We ran DFT-r2SCAN on Cs3PtH5 (P4/mbm) and found that its energy above the convex hull is 3 meV per atom, its atomization energy per atom is 2.59 eV/atom, its ρ is 4.80 g cm⁻³ and its formation energy with SOC is -0.429 eV/atom.

When Fe9ZnSi2 (I4/mmm) is calculated with r2SCAN+SOC, the MAE density is 0.99 MJ/m³, the magnetic anisotropy energy (MAE) is 0.095 meV per magnetic atom, the anisotropy field is 1.4 T, the dimensionless magnetic hardness (κ) is 0.61, the theoretical maximum energy product is 656 kJ/m³ and the spin contribution to the magnetization is 1.82 T.